{"compound": "Al7As2Sb5", "space_group": "No. 160", "system": "uniaxial strain ∥ [11-20]: +2%, transverse dimensions constant", "method": "hybrid DFT (HSE06)", "lowest zone-centre optic mode frequency (negative when imaginary) [cm⁻¹]": 33.72}
{"compound": "C5H11NO5", "space_group": "No. 9", "method": "r²SCAN+rVV10", "2p orbital population per C atom (occupied states)": 2.5, "C 2p-band center vs. VBM (occupied states) [eV]": -4.85, "1s orbital population per H atom (occupied states)": 0.6, "H 1s-band center vs. VBM (occupied states) [eV]": -5.67, "2p orbital population per O atom (occupied states)": 4.8, "O 2p-band center vs. VBM (occupied states) [eV]": -2.91}
{"compound": "SnMgSi2O6", "system": "ultrathin sheet, two monolayers in the same orientation, tin above silicon", "method": "HSE06+D3", "calculated E_gap [eV]": 3.54}
{"compound": "C10H18N2O7", "space_group": "No. 7", "system": "(0 1 0) face, H (out of CHO) termination above O (out of CO), HO (out of H2O), H (out of H2O), CH, C (out of CO), CO (out of CHO) and C", "method": "r²SCAN+rVV10", "tensile surface stress τ averaged over in-plane directions [N/m]": -0.1}